GaCrO3 (R-3), double counting: following, kelvin: 600 by PBEsol+DMFT at 600 K -> DMFT magnetic-ion character of the band-edge states (lesser of the two edge values, 0 if there is no gap or a broad band defines it) 81 %
SrCoN (Cmcm), j: 0.6, double counting: following, kelvin: 600 by PBEsol+DMFT at 600 K with J = 0.6 eV -> DMFT magnetic-ion character of the band-edge states (lesser of the two edge values, 0 if there is no gap or a broad band defines it) 0.0 %